First-principles data

crystal	space group	system	theory	remark	result	experiment
Ti2Ga	I4/mmm	Zr substituting for Ti, 1 in 18	BEEF-vdW	doubtful: it includes the strain energy of another functional's geometry	substitution energy 0.26 eV	-
zinc-blende AlAs	F-43m	+0.75% biaxial strain in the (001) plane	PBEsol	-	lowest optical phonon at the zone centre (negative if imaginary) 349.4 cm⁻¹; mean lattice thermal conductivity at 300 K 72.35 W/(m K); lattice thermal conductivity across the c axis at 300 K 72.98 W/(m K); lattice thermal conductivity along the c axis at 300 K 71.08 W/(m K); mean lattice thermal conductivity at 300 K with a single isotope of each element 72.35 W/(m K)	unstrained AlAs (F-43m): thermal conductivity 84 W/(m K) (bulk, approximate value); unstrained AlAs (sphalerite, F-43m): thermal conductivity 84 W/(m K) (300 K); unstrained AlAs (zincblende, F-43m): thermal conductivity 0.8 W/(cm K)
CsRbLi$_2$Cl$_4$	Amm2	-	PBEsol	-	shear modulus (Hill average) 9.38 GPa; Young's modulus (Hill average) 24.22 GPa; highest zone-centre vibration of the computed cell 369.2 cm⁻¹; Poisson's ratio (Hill average) 0.291; longitudinal speed of sound in a polycrystal 3.346 km/s; transverse speed of sound in a polycrystal 1.817 km/s	-
NiCr$_2$GeO$_6$	R3	-	r²SCAN+U	-	bulk over shear modulus 1.92; longitudinal sound speed 8.22 km/s; transverse sound speed 4.56 km/s; mean sound speed 5.08 km/s; Debye temperature 709 K; minimum lattice thermal conductivity 2.1 W/(m K)	-
SrAg6In4	P-6	-	r2SCAN	-	states at the Fermi level per eV per atom of its element (Sr 4d) 0.69; states at the Fermi level per eV per atom of its element (Ag 4d) 0.058; states at the Fermi level per eV per atom of its element (In 5s) 0.093; states at the Fermi level per eV per atom of its element (In 5p) 0.58	-
SrCa	P4/nmm	-	r2SCAN	-	width of hyperbolic range 0.00 eV; mean interband ε2 from 800 to 2500 nm 23	-
C$_{16}$H$_{16}$HgN$_2$O$_8$S$_2$	P-1	-	r²SCAN+rVV10	-	electrons per atom (filled shells, N 2p) 1.8; band centre from the valence band top (filled shells, N 2p) -7.73 eV; electrons per atom (filled shells, H 1s) 0.7; band centre from the valence band top (filled shells, H 1s) -5.66 eV; electrons per atom (filled shells, Hg 5d) 9.9; band centre from the valence band top (filled shells, Hg 5d) -5.67 eV	-
Fm-3m Co(110) on I-42m NiSi3P4(100)	-	-	r²SCAN+rVV10	this method failed a lab check: work of separation	work of separation 2.99 J/m²	-